Task: estimate the r2SCAN meta-GGA result for LaCu2Si2 in I4/mmm.
Answer: unit cell volume 170.3 Å³ and number of atoms in the cell 10

Task: estimate the r2SCAN meta-GGA result for Sr3SSe2 in P-3m1, #164.
Answer: unit cell volume (6 atoms) 178.4 Å³

Q: What does PET-OMat-S (machine-learned potential) give for AlB3N4 in P-4m2, #115?
A: The unit cell volume (Z = 1) is 55.99 Å³.

Q: What does PET-MAD-S 1.6 (machine-learned potential) give for Ti7CN6 in R-3m, #166?
A: The unit cell volume (hexagonal axes) is 405.2 Å³ and the number of formula units Z is 3.